Simulation summary

| Compound | Space group | Theory | Tl 6s PDOS per atom integrated over occupied states | Occupied Tl 6s band center relative to the valence band maximum [eV] | Tl 6p PDOS per atom integrated over occupied states | Occupied Tl 6p band center relative to the valence band maximum [eV] | Cu 3d PDOS per atom integrated over occupied states | Occupied Cu 3d band center relative to the valence band maximum [eV] |
|---|---|---|---|---|---|---|---|---|
| thallium copper fluoride Tl₂CuF₄ | I4/mmm | r²SCAN+U | 1.8 | -2.73 | 0.5 | -3.57 | 9.1 | -3.39 |